La2NSb (space group P21/m, no. 11) was studied in G₀W₀@r2SCAN (with r2SCAN's spin-orbit coupling added), where its theoretical excess of the least direct gap over the band gap by G0W0 with spin-orbit coupling equals 0.00 eV.